Simulation summary

DFT-r2SCAN gives tetragonal Nb14WFe intermetallic (space group P4/mmm) an absolute local spin moment on Fe including SOC of 2.38 μB and a net μ_spin (SOC) of 1.04 μB per formula unit.
r2SCAN+rVV10 predicts that monoclinic CsPu2Cl6 (cesium plutonium chloride) (space group C2/m) has an absolute local spin moment on Pu including SOC of 4.92 μB and a net μ_spin (SOC) of 10.71 μB per formula unit.
r2SCAN+U gives trigonal MnScPaO6 (manganese scandium protactinium oxide) (space group P312) an absolute local spin moment on Mn including SOC of 2.62 μB.
DFT-r2SCAN gives UCo2 (space group Fd-3m) an absolute local spin moment on U including SOC of 1.18 μB, an absolute local spin moment on Co including SOC of 0.35 μB and a net μ_spin (SOC) of 0.75 μB per formula unit.
r2SCAN+U predicts that monoclinic SrCoPuO5 (strontium cobalt plutonium oxide) (space group C2/c) has an absolute local spin moment on Co including SOC of 2.41 μB, an absolute local spin moment on Pu including SOC of 2.01 μB and a net μ_spin (SOC) of 4.87 μB per formula unit.
r2SCAN+rVV10 gives orthorhombic CsGdHgSe3 (cesium gadolinium mercury selenide) (space group Cmcm) an absolute local spin moment on Gd including SOC of 6.96 μB.
r2SCAN+rVV10 predicts that monoclinic Na3YPa2Se6 (sodium yttrium protactinium selenide) (space group C2/m) has an absolute local spin moment on Pa including SOC of 1.20 μB.
r2SCAN+U gives Ba2MnSnO6 (space group Fm-3m) an absolute local spin moment on Mn including SOC of 2.66 μB.
r2SCAN+rVV10 predicts that MgPuBr6 (space group P-31m) has an absolute local spin moment on Pu including SOC of 3.82 μB.
DFT-r2SCAN predicts that cubic ZnNpF6 (zinc neptunium fluoride) (space group Fm-3m) has an absolute local spin moment on Np including SOC of 2.45 μB and a net μ_spin (SOC) of 2.87 μB per formula unit.
DFT-r2SCAN gives tetragonal Cr2MnSnN (chromium manganese tin nitride) (space group P4/mmm) an absolute local spin moment on Cr including SOC of 2.66 μB and an absolute local spin moment on Mn including SOC of 3.35 μB.
r2SCAN+rVV10 gives orthorhombic Ba2MnAlTe5 (barium manganese aluminum telluride) (space group Cmc2_1) an absolute local spin moment on Mn including SOC of 4.20 μB and a net μ_spin (SOC) of 4.06 μB per formula unit.
DFT-r2SCAN gives hexagonal U2Ga3Al intermetallic (space group P6_3/mmc) an absolute local spin moment on U including SOC of 1.64 μB.
r2SCAN+rVV10 gives tetragonal K5CoPoO2 (space group P4/mmm) an absolute local spin moment on Co including SOC of 1.68 μB and an absolute local spin moment on O including SOC of 0.16 μB.
r2SCAN+U gives AcCrUO6 (space group P-31c) an absolute local spin moment on Cr including SOC of 2.41 μB.
DFT-r2SCAN predicts that FePt2Be (space group P4/mmm) has an absolute local spin moment on Fe including SOC of 3.32 μB, an absolute local spin moment on Pt including SOC of 0.22 μB and a net μ_spin (SOC) of 3.60 μB per formula unit.
DFT-r2SCAN predicts that PuOsH5 (space group Cmcm) has an absolute local spin moment on Pu including SOC of 4.23 μB.
r2SCAN+U predicts that RaYCuCoO5 (space group P4/nmm) has an absolute local spin moment on Cu including SOC of 0.59 μB and an absolute local spin moment on Co including SOC of 2.71 μB.
DFT-r2SCAN gives tetragonal MnRh2Ir intermetallic (space group I-4m2) an absolute local spin moment on Mn including SOC of 3.69 μB.
DFT-r2SCAN gives Hf2CrFe3 (space group R-3m) an absolute local spin moment on Cr including SOC of 1.72 μB and an absolute local spin moment on Fe including SOC of 2.28 μB.
r2SCAN+U predicts that rhombohedral Pb2NiPdO6 (lead nickel palladium oxide) (space group R3) has an absolute local spin moment on Ni including SOC of 1.65 μB.
r2SCAN+U gives Ba4CePu3O12 (space group Cm) an absolute local spin moment on Pu including SOC of 3.38 μB and a net μ_spin (SOC) of 11.52 μB per formula unit.
DFT-r2SCAN predicts that Mg3TiPt4 (space group P4/mmm) has an absolute local spin moment on Ti including SOC of 0.53 μB and a net μ_spin (SOC) of 0.70 μB per formula unit.
DFT-r2SCAN predicts that tetragonal MnPt5Si (manganese platinum silicide) (space group P4/mmm) has an absolute local spin moment on Mn including SOC of 4.09 μB and a net μ_spin (SOC) of 4.28 μB per formula unit.